Cu5Zn8 (space group I-43m) | DFT (r2SCAN) | λ at the reflectance dip 530 nm | R$_{min}$ at the reflectivity dip 64 %
BaHfZnAs$_{3}$ (space group P2$_{1}$/m, #11) | r²SCAN+rVV10 | λ at the reflectance dip 480 nm | R$_{min}$ at the reflectivity dip 31 %
ScSbSe (space group P4/nmm, #129) | DFT (r2SCAN) | λ at the reflectance dip 410 nm | R$_{min}$ at the reflectivity dip 31 %
Mg$_{3}$Zr$_{4}$ (space group P6$_{3}$/m, #176) | DFT (r2SCAN) | λ at the reflectance dip 620 nm | R$_{min}$ at the reflectivity dip 55 %
SrCaGa2Sn2 (space group P63/mmc) | DFT (r2SCAN) | λ at the reflectance dip 490 nm | R$_{min}$ at the reflectivity dip 49 %
YNiAl4Ge2 (space group R-3m) | DFT (r2SCAN) | λ at the reflectance dip 410 nm | R$_{min}$ at the reflectivity dip 45 %
VCrIrAl (space group F$\bar{4}$3m, #216) | DFT (r2SCAN) | λ at the reflectance dip 460 nm | R$_{min}$ at the reflectivity dip 51 %
Mg$_{12}$ZnIn$_{3}$ (space group P4/mmm, #123) | DFT (r2SCAN) | λ at the reflectance dip 520 nm | R$_{min}$ at the reflectivity dip 81 %
MgHfPt (space group Pnma, #62) | DFT (r2SCAN) | λ at the reflectance dip 520 nm | R$_{min}$ at the reflectivity dip 39 %
Mg$_{3}$Ni$_{2}$Al (space group Fd$\bar{3}$m, #227) | DFT (r2SCAN) | λ at the reflectance dip 430 nm | R$_{min}$ at the reflectivity dip 56 %
YAu$_{4}$ZnAl$_{2}$ (space group R$\bar{3}$m, #166) | DFT (r2SCAN) | λ at the reflectance dip 420 nm | R$_{min}$ at the reflectivity dip 52 %
La$_{2}$RuPt$_{3}$Si$_{4}$ (space group P$\bar{4}$m2, #115) | DFT (r2SCAN) | λ at the reflectance dip 460 nm | R$_{min}$ at the reflectivity dip 43 %